Within HSEsol, BaLa2O4 (space group P1) is found to have a calculated minimum vertical gap between the valence and conduction bands of 4.54 eV, a calculated band gap with SOC of 4.52 eV, a ρ_calc of 5.70 g/cm^3 and a decomposition energy ΔEd (compound minus competing phases) of 46 meV atom⁻¹.

Within r²SCAN, La6 O12 Tc1 (space group R-3) is found to have a calculated minimum vertical gap between the valence and conduction bands of 0.38 eV.